G₀W₀@r2SCAN predicts that FHO9Zn9 [Pm] has a calculated band gap by G0W0 of 3.10 eV.
G₀W₀@r2SCAN predicts that β-lead(II) oxide [Pbcm] has a calculated band gap by G0W0 of 3.04 eV. Measurements on it find a band gap of 2.8 eV (massicot (β), approximate value).